{"formula": "orthorhombic Y2ZrO5", "sg": "Pnma", "xc": "HSEsol", "conventional cell volume (Z = 4) [Å³]": 365.8, "volume per atom [Å³]": 11.43}
{"formula": "Hf2GeO6", "sg": "C2/c", "xc": "r2SCAN", "conventional cell volume (72 atoms) [Å³]": 766.1, "volume per atom [Å³]": 10.64}
{"formula": "rhombohedral Sc4Co2Au", "sg": "R-3m", "xc": "r2SCAN", "conventional cell volume (hexagonal axes, Z = 3) [Å³]": 376.1, "volume per atom [Å³]": 17.91}
{"formula": "rhombohedral NaAs3", "sg": "R-3m", "xc": "PBEsol", "conventional cell volume (hexagonal axes, 12 atoms) [Å³]": 396.9}
{"formula": "tetragonal BZO (BaZrO3)", "sg": "I4/mcm", "xc": "r2SCAN", "conventional cell volume (Z = 4) [Å³]": 297.6}
{"formula": "rhombohedral InGaN2", "sg": "R3m", "xc": "PBE", "conventional cell volume (hexagonal axes) [Å³]": 333.9, "number of atoms in the cell": 24}
{"formula": "tetragonal YPt3P", "sg": "P4mm", "xc": "AM05", "conventional cell volume (Z = 1) [Å³]": 84.65}
{"formula": "monoclinic Pb4Bi3Fe2Cr3O16", "sg": "Cm", "xc": "r²SCAN+U", "conventional cell volume (56 atoms) [Å³]": 831.0}
{"formula": "orthorhombic In3AlP2As2", "sg": "Cmm2", "xc": "r2SCAN", "conventional cell volume (16 atoms) [Å³]": 408.8, "volume per atom [Å³]": 25.55}
{"formula": "rhombohedral Ba4Zn4Ge19", "sg": "R3c", "xc": "SCAN", "conventional cell volume (hexagonal axes, 162 atoms) [Å³]": 3720, "volume per atom [Å³]": 22.96}
{"formula": "tetragonal LuAgF4", "sg": "P4/mmm", "xc": "WC", "conventional cell volume [Å³]": 82.35, "number of atoms in the cell": 6}
{"formula": "tetragonal Mn2Pt", "sg": "I4/mmm", "xc": "r2SCAN", "conventional cell volume (Z = 2) [Å³]": 89.58}
{"formula": "CaTi2Ir3", "sg": "P4/mmm", "xc": "r2SCAN", "conventional cell volume (Z = 1) [Å³]": 99.24, "volume per atom [Å³]": 16.54}
{"formula": "monoclinic Ta2Pd4Ag2Hg", "sg": "Cm", "xc": "PET-OMAD-S (machine-learned potential)", "conventional cell volume (18 atoms) [Å³]": 285.9}
{"formula": "monoclinic BaFeCrF7", "sg": "C2/c", "xc": "PBE+U", "conventional cell volume [Å³]": 573.6, "number of atoms in the cell": 40, "volume per atom [Å³]": 14.34}
{"formula": "SrAgIn2Sn", "sg": "I4mm", "xc": "LDA", "conventional cell volume [Å³]": 253.1, "number of formula units Z": 2}
{"formula": "Hf2GeSi3", "sg": "Pmmn", "xc": "r2SCAN", "conventional cell volume (12 atoms) [Å³]": 199.1}
{"formula": "orthorhombic Pb4CdS5", "sg": "Immm", "xc": "PET-MAD-S 1.6 (machine-learned potential)", "conventional cell volume [Å³]": 508.8, "number of atoms in the cell": 20, "volume per atom [Å³]": 25.44}
{"formula": "hexagonal RbBeP", "sg": "P6_3/mmc", "xc": "r²SCAN+D4", "conventional cell volume [Å³]": 133.6, "number of atoms in the cell": 6}
{"formula": "cubic NaZn3", "sg": "Pm-3m", "xc": "r2SCAN", "conventional cell volume (4 atoms) [Å³]": 68.70}
{"formula": "C40 tantalum disilicide", "sg": "P6_222", "xc": "PBEsol", "conventional cell volume (9 atoms) [Å³]": 128.7}
{"formula": "cubic Ra2MgCl6", "sg": "Fm-3m", "xc": "r²SCAN+rVV10", "conventional cell volume (36 atoms) [Å³]": 934.9}
{"formula": "monoclinic Al2Si2SO5", "sg": "Cm", "xc": "r2SCAN", "conventional cell volume [Å³]": 235.1, "number of formula units Z": 2}
{"formula": "Ga2BAs3", "sg": "P3m1", "xc": "PBE", "conventional cell volume (Z = 1) [Å³]": 122.5}